PBEsol gives Ta2Ru2CN [Pm] a volume of the unit cell of 73.39 Å³ and a number of formula units Z of 1. r2SCAN gives Hf₂NbPd₉ [P4/mmm] a volume of the unit cell of 188.0 Å³, a number of formula units Z of 1 and a volume per atom of 15.67 Å³. PBE predicts that Al₂TaNbO₈ [Cm] has a volume of the unit cell of 294.2 Å³ and a number of formula units Z of 2. r2SCAN predicts that LuScIrZn [P4/nmm] has a volume of the unit cell (Z = 2) of 146.8 Å³. PBEsol predicts that CsRb5Au2C8N8 [P1] (remark: doubtful: the cell isn't fully relaxed) has a volume of the unit cell (24 atoms) of 539.8 Å³. r2SCAN predicts that Rh₂IrPt [R3m] has a volume of the unit cell (hexagonal axes) of 171.1 Å³, a number of atoms in the cell of 12 and a volume per atom of 14.26 Å³. MACE-MPA-0 (machine-learned potential) gives HfPtNiIn [F-43m] a volume of the unit cell of 271.9 Å³ and a number of formula units Z of 4. r2SCAN predicts that TiIr₃Ga₂ [Cmmm] has a volume of the unit cell of 342.2 Å³ and a number of atoms in the cell of 24. r2SCAN predicts that barium metastannate [R-3] has a volume of the unit cell (hexagonal axes) of 485.4 Å³, a number of atoms in the cell of 30 and a volume per atom of 16.18 Å³. SG4 predicts that gallium monoarsenide has a volume of the unit cell of 180.4 Å³ and a number of atoms in the cell of 8. r2SCAN predicts that Cu₃Al [I4/mmm] has a volume of the unit cell of 96.40 Å³, a number of formula units Z of 2 and a volume per atom of 12.05 Å³. LDA gives TiS [P63/mmc] a volume of the unit cell (4 atoms) of 55.82 Å³ and a volume per atom of 13.96 Å³. MS0 predicts that ZrPtGa₂ [Cmcm] has a volume of the unit cell (16 atoms) of 264.7 Å³. r²SCANh predicts that spinel CdFe2O4 [Fd-3m] has a volume of the unit cell (56 atoms) of 656.9 Å³. PET-OMAD-S (machine-learned potential) predicts that Zr4BN3 [Pm-3m] has a volume of the unit cell (8 atoms) of 98.54 Å³. PBE+D3(BJ) gives GeSSe [P3m1] a volume of the unit cell of 124.4 Å³ and a number of atoms in the cell of 6. r2SCAN predicts that Cr₃Mo₂O₁₂ [Pbcn] has a volume of the unit cell (68 atoms) of 1042 Å³. PBE gives KBiS2 [R-3m] a volume of the unit cell (hexagonal axes, 12 atoms) of 338.5 Å³. r2SCAN predicts that NaAgIn₂Te₄ [I-42m] has a volume of the unit cell of 575.6 Å³ and a number of atoms in the cell of 16. r2SCAN gives Mg₂GaSbN₄ [Pm] a volume of the unit cell (Z = 1) of 103.4 Å³ and a volume per atom of 12.93 Å³. r2SCAN predicts that CsKCd₂As₂ [C2/m] has a volume of the unit cell of 389.5 Å³ and a number of formula units Z of 2. MACE-MPA-0 (machine-learned potential) predicts that indium digermanate [Fd-3m] has a volume of the unit cell (Z = 8) of 961.4 Å³ and a volume per atom of 10.92 Å³. PBEsol gives MgCd₄Te₅ [R3m] a volume of the unit cell (hexagonal axes) of 1020 Å³ and a number of atoms in the cell of 30. MEAM (force field) gives L10 PtFe [P4/mmm] (remark: not the ground state) a volume of the unit cell of 26.68 Å³ and a number of formula units Z of 1. PBE predicts that Ti₅Os₃Cu₄ [P4/mmm] has a volume of the unit cell of 169.4 Å³ and a number of atoms in the cell of 12. r2SCAN predicts that Sc₆NiIr₅ [Cmmm] has a volume of the unit cell of 394.6 Å³, a number of formula units Z of 2 and a volume per atom of 16.44 Å³. PET-OMAD-S (machine-learned potential) predicts that Cd₄ZnS₄Se [Imm2] has a volume of the unit cell (20 atoms) of 483.4 Å³. PET-MAD-S 1.6 (machine-learned potential) gives Y3PbC [Pm-3m] a volume of the unit cell (5 atoms) of 118.5 Å³. r2SCAN predicts that SrAuAs [I41md] has a volume of the unit cell of 301.1 Å³ and a number of atoms in the cell of 12. r²SCAN+rVV10 predicts that Rb₄PuO₄ [C2/m] has a volume of the unit cell (18 atoms) of 498.4 Å³. PBEsol gives LaPdGeC [P4/nmm] a volume of the unit cell of 143.3 Å³, a number of atoms in the cell of 8 and a volume per atom of 17.91 Å³. PBEsol gives Si₃CO₈ [C2] a volume of the unit cell of 337.6 Å³ and a number of atoms in the cell of 24.